Calculated properties

1. rhombohedral Ti3GaO6 in R3, No. 146: PBEsol+DMFT coefficient of the T-linear term in the electronic heat capacity 38.73 mJ/(mol K²)
2. orthorhombic Pt5NiGe3 in Amm2, No. 38: PBEsol+DMFT coefficient of the T-linear term in the electronic heat capacity 5.544 mJ/(mol K²)
3. tetragonal PtNi8 in I4/mmm, No. 139: PBEsol+DMFT coefficient of the T-linear term in the electronic heat capacity 166.95 mJ/(mol K²)
4. tetragonal Ba2CuAuO4 in P4/mmm, No. 123: PBEsol+DMFT (remark: doubtful: the cells may be in different spin or electronic states, so their differences needn't come from the stated change) coefficient of the T-linear term in the electronic heat capacity 23.592 mJ/(mol K²)